First-principles data

DFT-HSE06 gives vanadium substituting for Zr in ZrO₂ glass (mean of the individual site values) (remark: this method missed its lab check; a learned potential made the glass) a vertical trap level above the valence band edge for q = +1 → 0 of 2.96 eV, a vertical CTL (+1 → 0) depth from the CBM of 2.25 eV, a vertical trap level above the valence band edge for q = 0 → +1 of 0.68 eV, a vertical CTL (0 → +1) depth from the CBM of 4.53 eV, a vertical trap level above the valence band edge for q = 0 → -1 of 4.02 eV and a vertical CTL (0 → -1) depth from the CBM of 1.19 eV.
DFT-r2SCAN predicts that Y₄CS₂ in Cmmm has a ΔH_f of -1.52 eV atom⁻¹.